Simulation summary

With DFT-HSE06, we obtain for BaPbSn2O6 (R3) a total magnetic moment of 0.00 μB/formula unit.
Calculations on Y3Fe2Au intermetallic (P4/mmm, tetragonal) with PBEsol+SOC (remark: doubtful: the cell's symmetry or starting geometry may have kept it from a lower structure; another spin order may be lower) yield a total magnetic moment of 3.52 μB per formula unit.
Calculations on CaLaO2I (Cmcm, orthorhombic) with DFT-HSE06 yield a total magnetic moment per formula unit of 0.00 μB.
Calculations on CaPdCu2Zn2 (Amm2) with DFT-r2SCAN yield a total spin moment of 0.00 μB/formula unit.